{"formula": "Cr3TeBr7", "sg": "P3m1", "xc": "r2SCAN+U+rVV10", "magnetic moment [μB per formula unit]": 0.00}
{"formula": "MgZnGe", "sg": "P4/nmm", "xc": "GGA-PBEsol", "magnetic moment [μB per formula unit]": 0.00}
{"formula": "Na2Ti2VO7", "sg": "P21/m", "xc": "PBE+U", "remark": "another spin order may be lower", "magnetic moment [μB per formula unit]": 1.00}
{"formula": "Bi2S2ICl", "sg": "Pmm2, No. 25", "xc": "HSE06+D3", "net magnetic moment [μB/formula unit]": 0.00}
{"formula": "silver niobium selenide AgNbSe3", "sg": "Pnma, No. 62", "xc": "r2SCAN+rVV10", "magnetic moment per formula unit [μB]": 0.00}
{"formula": "nickel indium carbide Ni6In2C", "sg": "P4/mmm, No. 123", "xc": "r²SCAN", "magnetic moment [μB/formula unit]": 1.0}
{"formula": "manganese palladium oxide MnPd3O6", "sg": "Cmmm, No. 65", "xc": "r2SCAN+U", "total spin moment per formula unit [μB]": 0.00}
{"formula": "praseodymium platinum sulfide Pr2PtS5", "sg": "Pbam, No. 55", "xc": "r²SCAN", "remark": "4f moments left out", "magnetic moment [μB per formula unit]": 0.00}
{"formula": "wurtz-stannite Ag2CdGeS4", "xc": "r2SCAN+rVV10", "magnetic moment [μB per formula unit]": 0.00}
{"formula": "Mn5(AsO4)3Cl", "sg": "P6_3/m, No. 176", "xc": "r2SCAN+U", "total spin moment per formula unit [μB]": 0.00}
{"formula": "barium titanium gallium nitride BaTi5GaN2", "sg": "Pbcm, No. 57", "xc": "r²SCAN", "total spin moment per formula unit [μB]": 0.00}
{"formula": "barium thorium manganese arsenide Ba2ThMn2As4", "sg": "C2/m, No. 12", "xc": "r²SCAN", "magnetic moment [μB/formula unit]": 0.00}